Calculated properties

formula  space group  system  theory  surface energy γ [J m-2]
(100) NaPb4S5 surface  I4/m  -  r2SCAN+rVV10  0.44
(010) Sc4Sb3Te surface  Cmmm  -  DFT (r2SCAN)  0.54
(101) Ag9Cu surface  P4/m  d_slab = 13.5 Å  PET-OMAD-S (machine-learned potential)  1.29
(100) Ga2TaNb3O12 surface  C2/m  -  DFT (r2SCAN)  0.82
(110) Cs2GeBr6 surface  Fm-3m  d_slab = 11.3 Å  PET-OMat-S (machine-learned potential)  0.06
Ca6Mg5Al  Immm  (100) surface, 8.2 Å film  DFT (r2SCAN)  0.66
(001) filled β-Mn-type Mo3Pt2N surface  -  d_slab = 6.8 Å  DFT (r2SCAN)  2.82
(0001) BaBi2O6 surface  P-31m  -  DFT (r2SCAN)  0.68